{"compound": "monoclinic Ba3CoO4", "space_group": "C2/c", "method": "r2SCAN+U", "net magnetic moment [μB/atom]": 0.38}